DFT results

Formula	Space group	Theory	Result
MgTe	F-43m	PET-OMAD-S (machine-learned potential)	unit cell volume (Z = 4) 266.8 Å³
PtSb₂S₄	Pnma, #62	r²SCAN+rVV10	unit cell volume (Z = 4) 653.0 Å³
SrAs₂O₆	P-31m, #162	PBEsol	unit cell volume 113.3 Å³; number of atoms in the cell 9
Cr₃Al₂Ca₃O₁₂	Ia-3d, #230	r²SCANh	unit cell volume (Z = 8) 1789 Å³
Al₃Pd₂Sc₃Si	P-62m, #189	PBEsol	unit cell volume (9 atoms) 155.0 Å³; volume per atom 17.22 Å³
AmCl₃	P6₃/m, #176	LDA+U	unit cell volume 185.7 Å³; number of formula units Z 2
BeAg₂GeSe₄	I-4, #82	r²SCANh	unit cell volume (16 atoms) 366.9 Å³
Sn₂Cu₂AuNi₃	Amm2, #38	r²SCAN	unit cell volume 226.2 Å³; number of atoms in the cell 16; volume per atom 14.14 Å³
LuH₂Se₂Cl	P2₁/m, #11	HSE06	unit cell volume (12 atoms) 258.5 Å³
Al₇ScN₈	P3m1, #156	CHGNet 0.3.0 (machine-learned potential)	unit cell volume 177.2 Å³; number of formula units Z 1
TaSi	Cmmm	PET-MAD-S 1.6 (machine-learned potential)	unit cell volume (4 atoms) 62.89 Å³
FeMnAc₂O₆	P-1, #2	r²SCAN+U	unit cell volume 124.7 Å³; number of formula units Z 1
211 MAX phase AlTi₂C	-	r²SCAN	unit cell volume 110.9 Å³; number of formula units Z 2
RhMnTi₂	Fm-3m, #225	r²SCAN	unit cell volume (16 atoms) 221.3 Å³
GaNb₃C₂	P6₃/mmc, #194	r²SCAN	unit cell volume 160.1 Å³; number of formula units Z 2
ZrSc₄N₂	Cmc2₁, #36	r²SCAN	unit cell volume (28 atoms) 475.4 Å³
TaNbSi3C5	P3m1	HISS+SOC	unit cell volume (10 atoms) 117.2 Å³; volume per atom 11.72 Å³
Ni₅B₃	I4/mcm, #140	r²SCAN	unit cell volume (32 atoms) 269.8 Å³
Na6PBi	P-6m2	PET-MAD-S 1.6 (machine-learned potential)	unit cell volume 214.8 Å³; number of atoms in the cell 8
Li2GaAlGe2	P-4m2	PET-OMat-S (machine-learned potential)	unit cell volume (6 atoms) 109.5 Å³; volume per atom 18.26 Å³
vacancy-ordered double perovskite HfCs₂Br₆	Fm-3m, #225	PBE	unit cell volume (36 atoms) 1418 Å³; volume per atom 39.39 Å³
NiZr₄P	P4/mcc, #124	r²SCAN	unit cell volume (Z = 2) 222.6 Å³
HfCdF₆	R-3, #148	SevenNet-l3i5 (machine-learned potential)	unit cell volume (hexagonal axes) 444.4 Å³; number of atoms in the cell 24
PdIrCaSi₂	I-4m2, #119	r²SCAN	unit cell volume (Z = 2) 169.4 Å³; volume per atom 16.94 Å³
Ca4Ag4Al	I4/mmm	r²SCAN	unit cell volume (Z = 2) 473.9 Å³; volume per atom 26.33 Å³
ordered CdSe₀.₅Te₀.₅	Pmc2₁, #26	PBEsol	unit cell volume (8 atoms) 249.2 Å³
ZnCdMg₄O₆	P-3m1, #164	HSE06	unit cell volume (12 atoms) 119.9 Å³
Cd₃ZnO₄	Pm-3m, #221	PBEsol	unit cell volume 98.88 Å³; number of formula units Z 1
Ta2VTe2Se4	P3m1	r²SCAN+rVV10	unit cell volume 217.9 Å³; number of formula units Z 1
Al₉CuTi₂	P-3m1, #164	PET-OMat-S (machine-learned potential)	unit cell volume 187.8 Å³; number of formula units Z 1
MgZnO2	P-6m2	rigid-ion Morse (force field)	unit cell volume 44.06 Å³; number of formula units Z 1
HfYLa₂	Pmmm, #47	MS0	unit cell volume (Z = 1) 122.3 Å³; volume per atom 30.58 Å³